formula; space group; system; method; remark; result; experimental value
zinc blende gallium phosphide; F-43m; Si on the Ga site; r2SCAN with HSE06 band edges; -; "ε(+/0) − E_v 2.01 eV; E_c − ε(+/0) 0.25 eV"; "GaP (F-43m): defect level below the conduction band 0.082 eV (for Si, donor on Ga site); GaP (zincblende, F-43m): defect level below the conduction band 0.082 eV (for Si, donor, Ga site)"
α-copper indium diselenide; -; interstitial Cu; HSE; -; "ε(+/0) − E_v 0.86 eV; E_c − ε(+/0) 0.00 eV"; -
terbium(III) sulfide; Pnma; S vacancy, 4c (0.27, 0.25, 0.2); DD-RSH-CAM; "further charges may be stable; 4f levels left out"; "ε(2+/+) − E_v 1.41 eV; E_c − ε(2+/+) 0.08 eV; ε(+/0) − E_v 1.47 eV; E_c − ε(+/0) 0.02 eV"; -
RhSbS3; Pnma; S vacancy, 4c (0.17, 0.25, 0.49); r2SCAN with HSE06 band edges; -; "ε(2+/0) − E_v 0.30 eV; E_c − ε(2+/0) 0.94 eV; ε(0/2−) − E_v 0.74 eV; E_c − ε(0/2−) 0.50 eV"; -